Computed values

Within r²SCAN+rVV10, Pm-3m LaMg(100) on Fm-3m Au(111) is found to have a work of interfacial separation of 3.38 J/m², a shortest film–substrate distance of 2.63 Å and a ΔΦ (LaMg relative to Au) of -2.71 eV.

Within PBEsol+DMFT at 600 K with a fixed double counting, paramagnetic, CoPd₅Ge₃ in P6̄2m (double counting: fixed, bands: pbesol, kelvin: 600) is found to have a DMFT spectral gap in the paramagnetic state of 0.0 eV, an effective mass enhancement from dynamical mean-field theory of 1.89, a coefficient of the T-linear electronic heat capacity per formula unit in DMFT of 32.8 mJ/(mol K²), a max. long-lived local moment mz (DMFT, PM phase) of 0.77 μB and a largest instantaneous local magnetic moment along one axis from DMFT of 1.51 μB.

Within DFT-r2SCAN, the Laves phase U₂Fe₃Ge(101̄1) surface (top layer U, then UFe and, on the other side, top layer 2 Fe, then Ge) is found to have a γ_avg of 1.84 J/m² and a directionally averaged mean tensile surface stress f of 0.5 N/m.

Within r²SCAN+rVV10, AgAl₅Te₈ in P4̄2m is found to have a bulk modulus of 35 GPa.